| compound | symmetry | theory | width of the clear window above the lowest plasmon [eV] | width of the hyperbolic range of photon energy [eV] | chroma C* | lightness L* | redness a* | yellowness b* |
|---|---|---|---|---|---|---|---|---|
| Li2Cu5S5 | C2 | r2SCAN | 0.33 | 0.00 | 38 | 36 | 38 | 1 |